Simulation summary

At the PBEsol level, the (110) surface plane of AlNiS2 (space group I-42d) (film 3.7 angstroms in thickness) shows a surface ionization energy of 5.25 eV. According to r²SCAN, Co2ZnGa (space group P4/mmm) has an absorption of a small sphere in water (400 to 700 nm) of 17 μm²/μm³ and an absorption of a small sphere in water (700 to 1350 nm) of 5.3 μm²/μm³. According to HSE06 with spin–orbit coupling, Ga2Rh2Sr (space group Fddd) has a undoped Seebeck coefficient (c, 300 K) of -103 μV/K, a undoped Seebeck coefficient (c, 600 K) of -128 μV/K and a undoped Seebeck coefficient (c, 900 K) of -109 μV/K. According to r2SCAN+rVV10, CsK2AgS2 (space group Pnnm) has a quadrupole coupling size (S) of 12.5 MHz and a highest NQR line (S) of 6.27 MHz. According to r²SCAN, AsNbZr (space group Pnma) has an interband ε2 (3 eV) of 14 and an interband ε2 (5 eV) of 10. According to r2SCAN with HSE06 band edges, PtZr deposited on a-SiO2 (remark: a learned potential made the glass; doubtful) has a hole barrier of 5.58 eV. According to r²SCAN, the (010) surface plane of Ag2GeHgS3Se (space group Pc) has a surface ionization energy of 5.89 eV. According to r2SCAN+rVV10, amorphous AlSiON (21.9 at.% Al, 18 at.% Si, 42.7 at.% O and 17.4 at.% N) (remark: a learned potential made the glass; this method failed its lab check; its conductivities tend to be low) has a Allen-Feldman thermal conductivity (100 K) of 0.507 W/(m K), a Allen-Feldman thermal conductivity (150 K) of 0.787 W/(m K), a Allen-Feldman thermal conductivity (200 K) of 0.997 W/(m K), a Allen-Feldman thermal conductivity (250 K) of 1.15 W/(m K), a Allen-Feldman thermal conductivity (400 K) of 1.42 W/(m K) and a Allen-Feldman thermal conductivity (500 K) of 1.51 W/(m K).